Q: What does r2SCAN give for Li4RhH4 (I4/m)?
A: The ωln is 42.8 meV and the λ⟨ω²⟩ (r2SCAN) is 2028 meV².

Task: estimate the PBEsol result for tetragonal BeTi2 (I4/mcm).
Answer: ωln 22.5 meV, London penetration depth λL in the clean limit 95 nm, superconducting coherence length in the clean limit 2119 nm and electron–phonon coupling constant times mean square phonon energy 290 meV²

Task: estimate the PBEsol result for SrPtSb (P-6m2).
Answer: ωln 7.8 meV, London penetration depth λL in the clean limit 52 nm, superconducting coherence length in the clean limit 643 nm, spread of SC gap Δ(k) over the FS 69 % and electron–phonon coupling constant times mean square phonon energy 54 meV²

Task: estimate the PBEsol result for tetragonal Be2CuCo (P4/mmm).
Answer: ωln 32.3 meV and electron–phonon coupling constant times mean square phonon energy 317 meV²

Task: estimate the PBEsol result for cubic PtSbTe (P213).
Answer: ωln 9.5 meV, London penetration depth λL in the clean limit 61 nm, superconducting coherence length in the clean limit 525 nm, spread of SC gap Δ(k) over the FS 109 % and electron–phonon coupling constant times mean square phonon energy 72 meV²

Task: estimate the PBEsol result for rhombohedral Be4CuPt (R3m).
Answer: ωln 26.7 meV, London penetration depth λL in the clean limit 43 nm, superconducting coherence length in the clean limit 110 nm, spread of SC gap Δ(k) over the FS 44 % and electron–phonon coupling constant times mean square phonon energy 927 meV²

Task: estimate the PBEsol result for LiBeGe (F-43m).
Answer: ωln 24.5 meV, London penetration depth λL in the clean limit 33 nm, superconducting coherence length in the clean limit 285 nm, spread of SC gap Δ(k) over the FS 9 % and electron–phonon coupling constant times mean square phonon energy 688 meV²

Task: estimate the PBEsol result for hexagonal MoAs (P-6m2).
Answer: ωln 21.0 meV and electron–phonon coupling constant times mean square phonon energy 151 meV²

Q: What does PBEsol give for hexagonal ordered Ga0.5Al0.5 (P63/mmc)?
A: The ωln is 12.5 meV, the London penetration depth λL in the clean limit is 24 nm, the superconducting coherence length in the clean limit is 252 nm, the spread of SC gap Δ(k) over the FS is 28 % and the electron–phonon coupling constant times mean square phonon energy is 234 meV².

Task: estimate the PBEsol result for 1T-RhTe2 (P-3m1).
Answer: ωln 9.8 meV, London penetration depth λL in the clean limit 47 nm, superconducting coherence length in the clean limit 206 nm, spread of SC gap Δ(k) over the FS 42 % and electron–phonon coupling constant times mean square phonon energy 124 meV²

Task: estimate the PBEsol result for ScHf3CN3 (Pm-3m).
Answer: ωln 36.2 meV, London penetration depth λL in the clean limit 37 nm, superconducting coherence length in the clean limit 1342 nm and electron–phonon coupling constant times mean square phonon energy 956 meV²

Q: What does PBEsol give for cubic MgSc3N (Pm-3m)?
A: The ωln is 20.5 meV, the London penetration depth λL in the clean limit is 143 nm, the superconducting coherence length in the clean limit is 83 nm, the spread of SC gap Δ(k) over the FS is 28 % and the electron–phonon coupling constant times mean square phonon energy is 312 meV².